{"formula": "triclinic C2H8Cl2N4O2Zn", "sg": "P-1", "xc": "r2SCAN+rVV10", "energy above hull [meV/atom]": 25, "cohesive energy [eV/atom]": 4.06, "density [g/cm³]": 2.05}
{"formula": "orthorhombic RuGeO4", "sg": "Cmmm", "case": "in the RuWO4 lattice", "xc": "WC", "density of states within about 0.2 eV of the Fermi level [states/eV per atom]": 0.627}
{"formula": "CrUSe4", "sg": "P2/m", "xc": "r2SCAN+rVV10", "energy of formation [eV per atom]": -1.08}
{"formula": "trigonal Ba3Bi2MgO9", "sg": "P-3m1", "xc": "r2SCAN", "field gradient Vzz (Bi) [×10²¹ V/m²]": 9.26, "field gradient's asymmetry (Bi)": 0.00, "quadrupole coupling size (Bi) [MHz]": 94.5, "highest NQR line (Bi) [MHz]": 15.8, "field gradient Vzz (Mg) [×10²¹ V/m²]": -0.06, "field gradient's asymmetry (Mg)": 0.00}
{"formula": "tetragonal Sr2CuAu4Sn3", "sg": "P-4m2", "xc": "r2SCAN", "permittivity at 633 nm (ε1)": -2.2, "permittivity at 633 nm (ε2)": 18}
{"formula": "monoclinic C10H16MgO14", "sg": "P2/m", "xc": "HSE06", "computed least direct gap [eV]": 4.11, "computed band gap with spin-orbit coupling [eV]": 4.04}
{"formula": "Mg2ScSn", "sg": "P4/mmm", "xc": "PBEsol", "lowest optical phonon at the zone centre (negative if imaginary) [cm⁻¹]": 143.1}
{"formula": "Cd3In2GaBi3S3", "sg": "Cm", "case": "on the lattice of Cd3In2GaSb3S3", "xc": "r2SCAN", "mean distance to the nearest neighbour [Å]": 2.540, "mean distance from the Bi site to its 4 nearest neighbours [Å]": 2.765}
{"formula": "TiNi2CuAl2", "sg": "Amm2", "case": "(010) surface, 4.2 Å film", "xc": "LDA", "computed band gap [eV]": 0.00}
{"formula": "monoclinic NaScCrCl6", "sg": "C2/c", "xc": "r2SCAN+U+rVV10 shifted to the HSE06 gap", "refractive index at 589 nm (at 34° from c)": 1.75, "refractive index at 589 nm (at 36° from a)": 1.80, "refractive index at 589 nm (along b)": 1.82}
{"formula": "Na3Pa2TiSe6", "sg": "C2/m", "xc": "r2SCAN", "net moment [μB per atom]": 0.00}
{"formula": "NaAlO2", "sg": "I-42d", "xc": "PBEsol", "lowest optical phonon at the zone centre (negative if imaginary) [cm⁻¹]": 146.8}
{"formula": "monoclinic Tl4C2Te5Se", "sg": "C2", "xc": "r2SCANh", "computed band gap [eV]": 1.24}
{"formula": "trigonal Ba2LaFe3O9", "sg": "P-3m1", "case": "(01-12) face, terminated by half a layer of O over BaFeO and 2 O, from the bulk band edges", "xc": "r2SCAN", "surface electron affinity [eV]": 4.52}
{"formula": "P-3m1 PtTe2(0001) on P63/mmc MoTe2(0001)", "xc": "r2SCAN+rVV10", "shortest distance across [Å]": 3.77, "interface dipole [eV]": 0.125}
{"formula": "tetragonal Sc2WMo", "sg": "P4mm", "xc": "PET-OMat-S (machine-learned potential)", "lowest optical phonon at the zone centre (negative if imaginary) [cm⁻¹]": 116.2}